Calculated properties

Compound & Space group & Case & Theory & Result \\
\hline
HoPtSb & No. 216 & CB electrons & HSE06 hybrid DFT & Seebeck coefficient at 600 K and a carrier concentration of 1e+18 cm⁻³ -611 μV K⁻¹; Seebeck coefficient at 600 K and a carrier concentration of 1e+19 cm⁻³ -425 μV K⁻¹; Seebeck coefficient at 600 K and a carrier concentration of 1e+20 cm⁻³ -266 μV K⁻¹; Seebeck coefficient at 600 K and a carrier concentration of 1e+21 cm⁻³ -113 μV K⁻¹ \\
La$_3$Ag$_9$Au$_2$ & No. 71 & - & r2SCAN meta-GGA & ε$_2$^inter(3 eV) 6.5; ε$_2$^inter(5 eV) 7.0 \\
orthorhombic AuSn$_4$(010) deposited on tetragonal Na$_4$OI$_2$(001) & - & - & r²SCAN+rVV10 & closest atomic contact across the interface 3.22 Å; interface dipole Δ 0.18 eV \\
RuRh$_2$In$_3$ & No. 139 & - & PET-MAD-S 1.6 (machine-learned potential) & volume per atom 16 Å³/atom \\